DFT results

We ran r²SCAN on orthorhombic NbNiRuRh [#47] and found that its V$_{zz}$(Rh) is 4.24 ×10²¹ V/m² and its quadrupole asymmetry parameter for rhodium is 0.61.
When hexagonal LaSF [#187] is calculated with r²SCAN, the lanthanum 5d occupation number per atom is 1.4, the normalized first moment of the occupied La 5d projected density of states about the VBM is -3.27 eV, the lanthanum 4f occupation number per atom is 0.2, the normalized first moment of the occupied La 4f projected density of states about the VBM is -2.43 eV, the sulfur 3p occupation number per atom is 4.7 and the normalized first moment of the occupied S 3p projected density of states about the VBM is -1.08 eV.
When a neutral Cd vacancy (site 2 of 2) in Cd2HgS3 [P63mc] (36-atom cell, from the pure elements) is calculated with vdW-DF-cx (remark: doubtful: it includes the strain energy of another functional's geometry), the formation enthalpy is 3.83 eV.
We ran r²SCAN+rVV10 with HSE06 band edges on a MoO$_{3}$(100) (Pnma)/SrMg$_{2}$N$_{2}$(0001) (P-3m1) stack and found that its VBO (MoO$_{3}$ relative to SrMg$_{2}$N$_{2}$) is -2.06 eV and its CBO (MoO$_{3}$ relative to SrMg$_{2}$N$_{2}$) is -1.80 eV.